Computed values

compound	symmetry	case	method	result
Ba2Ga6O11	Pnnm	F on O's site, site 8h at 0.18 0.55 0.16	HSE06 hybrid DFT	transition level above valence band (+1/-1) 4.28 eV; transition level below conduction band (+1/-1) 0.26 eV
Ta2BaNaO6	Cmmm	-	vdW-DF3-opt1	density of states within about 0.4 eV of the Fermi level 0.171 states/eV per atom